{"formula": "Nd2O2Se", "sg": "P-3m1", "case": "p-type carriers", "xc": "hybrid DFT (HSE06)", "Seebeck coefficient at 300 K (doping 1e+18 per cm³) [μV/K]": 574, "Seebeck coefficient at 300 K (doping 1e+19 per cm³) [μV/K]": 376, "Seebeck coefficient at 300 K (doping 1e+20 per cm³) [μV/K]": 188, "Seebeck coefficient at 300 K (doping 1e+21 per cm³) [μV/K]": 49}
{"formula": "SmSF", "sg": "P4/nmm", "case": "electrons", "xc": "hybrid DFT (HSE06)", "Seebeck coefficient at 300 K (doping 1e+18 per cm³) [μV/K]": -381, "Seebeck coefficient at 300 K (doping 1e+19 per cm³) [μV/K]": -192, "Seebeck coefficient at 300 K (doping 1e+20 per cm³) [μV/K]": -58}
{"formula": "CaLaCuSe2S", "sg": "Cmcm", "case": "holes", "xc": "r2SCAN with spin–orbit coupling", "Seebeck coefficient at 300 K (doping 1e+18 per cm³) [μV/K]": 583, "Seebeck coefficient at 300 K (doping 1e+19 per cm³) [μV/K]": 388, "Seebeck coefficient at 300 K (doping 1e+20 per cm³) [μV/K]": 212, "Seebeck coefficient at 300 K (doping 1e+21 per cm³) [μV/K]": 88}
{"formula": "Pt5AlP", "sg": "P4/mmm", "case": "conduction-band electrons", "xc": "HSE06 with spin–orbit coupling", "Seebeck coefficient at 300 K (doping 1e+18 per cm³) [μV/K]": 0, "Seebeck coefficient at 300 K (doping 1e+19 per cm³) [μV/K]": 0, "Seebeck coefficient at 300 K (doping 1e+20 per cm³) [μV/K]": 0, "Seebeck coefficient at 300 K (doping 1e+21 per cm³) [μV/K]": -3}
{"formula": "Sr2ScSbO6", "sg": "P21/c", "case": "electrons", "xc": "HSE06 with spin–orbit coupling", "Seebeck coefficient at 300 K (doping 1e+18 per cm³) [μV/K]": -483, "Seebeck coefficient at 300 K (doping 1e+19 per cm³) [μV/K]": -293, "Seebeck coefficient at 300 K (doping 1e+20 per cm³) [μV/K]": -141, "Seebeck coefficient at 300 K (doping 1e+21 per cm³) [μV/K]": -46}
{"formula": "RbMnO4", "sg": "Pnma", "case": "conduction-band electrons", "xc": "HSE06 with spin–orbit coupling", "remark": "The electrons are so heavy that they may hop rather than move in bands, which the calculation assumes", "Seebeck coefficient at 300 K (doping 1e+18 per cm³) [μV/K]": -725, "Seebeck coefficient at 300 K (doping 1e+19 per cm³) [μV/K]": -528, "Seebeck coefficient at 300 K (doping 1e+20 per cm³) [μV/K]": -335, "Seebeck coefficient at 300 K (doping 1e+21 per cm³) [μV/K]": -169}
{"formula": "tetragonal SrC2", "sg": "I4/mmm", "case": "conduction-band electrons", "xc": "HSE06 with spin–orbit coupling", "Seebeck coefficient at 300 K (doping 1e+18 per cm³) [μV/K]": -474, "Seebeck coefficient at 300 K (doping 1e+19 per cm³) [μV/K]": -279, "Seebeck coefficient at 300 K (doping 1e+20 per cm³) [μV/K]": -109, "Seebeck coefficient at 300 K (doping 1e+21 per cm³) [μV/K]": -26}